Calculated properties

r²SCAN+rVV10 gives Ba2Sb [I4/mmm, tetragonal] an energy above the convex hull of 22 meV/atom, an E_coh per atom of 3.52 eV atom⁻¹, a D(EF) of 0.45 per eV per atom, an unenhanced Sommerfeld coefficient γ of 3.18 mJ/(mol K²), a calculated density of 5.15 g/cc and an E_form (SOC) of -1.101 eV atom⁻¹. In the lab, Ba2Sb (I4/mmm) shows a density of 5.23 g/cm³ (La2Sb type, X-ray diffraction).
r2SCAN gives VFeIrGa [F-43m] an energy above the convex hull of 14 meV/atom, an E_coh per atom of 5.22 eV atom⁻¹, a D(EF) of 0.37 per eV per atom, an unenhanced Sommerfeld coefficient γ of 3.52 mJ/(mol K²), a calculated density of 11.63 g/cc and an E_form (SOC) of -0.395 eV atom⁻¹.
r2SCAN gives Ba2Fe2OSe2F2 [I4/mmm, tetragonal] an isochoric molar heat capacity at 50 K of 67.5 J/(mol K), an isochoric molar heat capacity at 100 K of 141.3 J/(mol K), an isochoric molar heat capacity at 200 K of 194.4 J/(mol K), an isochoric molar heat capacity at 298 K of 209.7 J/(mol K), an isochoric molar heat capacity at 600 K of 220.5 J/(mol K) and an isochoric molar heat capacity at 1000 K of 223.2 J/(mol K).
r2SCAN gives Ca2Pt7Ga12 [P-6, hexagonal] an energy above the convex hull of 18 meV/atom, an E_coh per atom of 4.46 eV atom⁻¹, a D(EF) of 0.25 per eV per atom, an unenhanced Sommerfeld coefficient γ of 12.2 mJ/(mol K²), a calculated density of 10.57 g/cc and an E_form (SOC) of -0.726 eV atom⁻¹.